First-principles data

- SrB5O7F3 in Cmc2_1, no. 36, 600 K: DFT-r2SCAN phonon frequency at which cumulative κ_lat reaches 90% of the total 721 cm-1
- ZnCuPdMg3Y3 in P-6, no. 174: DFT-r2SCAN absorption cross section per particle volume (C_abs/V) for a small sphere immersed in water, 400 to 700 nm 24 μm²/μm³, absorption cross section per particle volume (C_abs/V) for a small sphere immersed in water, 700 to 1350 nm 5.4 μm²/μm³
- Ti2NiO5 in C2/c, no. 15, 600 K: r2SCAN+U phonon thermal conductivity 4.5 W m-1 K-1, monoisotopic lattice thermal conductivity 4.5 W m-1 K-1, κ_lat (grain size 100 nm) 3.7 W m-1 K-1, lattice thermal diffusivity 1.2 mm²/s, volumetric heat capacity at constant volume 3.64 MJ/(m³ K), heat-capacity-weighted anharmonic linewidth-to-frequency ratio in percent 5.3
- RhMnHf2 in Fm-3m, no. 225: DFT-r2SCAN reflectance at 450 nm 51 %, reflectance at 550 nm 51 %, reflectance at 633 nm 54 %, reflectance at 650 nm 54 %
- CoNiO2 in R-3m, no. 166: DFT (LDA) frequency of the lowest Γ-point optical mode (negative values denote imaginary frequencies) 182.5 cm-1
- Al8Pd3La3 in C2/m, no. 12: DFT-r2SCAN volume 20.0 Å³/atom
- Zr3Y4O12 in P1, no. 1: DFT-r2SCAN bulk modulus B0 176 GPa
- Tc2KCl11 in P-1, no. 2: r2SCAN+rVV10 orbital-resolved DOS at EF for Tc 4d (eV⁻¹ per Tc atom) 1.36, orbital-resolved DOS at EF for Cl 3p (eV⁻¹ per Cl atom) 0.39
- TaNi2TeSe2 in P21/m: r2SCAN+rVV10 elastic modulus c11 31.2 GPa, elastic modulus c12 23.9 GPa, elastic modulus c13 25.1 GPa, elastic modulus c22 116 GPa, elastic modulus c23 36.2 GPa, elastic modulus c33 99.1 GPa
- TaCsH2Cl8 in P-1, no. 2: r2SCAN+rVV10 effective hole mass along a direction 6 degrees from the crystallographic b axis 3.1 m_0, m* of holes at 11° from the normal to (100) 7.8 m_0, hole mass 11° off the c-axis 12 m_0
- Li3Rb2I5 in C2/m, no. 12: r2SCAN+rVV10 energy offset between the first and second valence bands 0.08 eV
- monolayer GaSe stacked on monolayer GaS: r2SCAN+rVV10 with HSE06 band edges conduction band offset of GaSe with respect to GaS 0.182 eV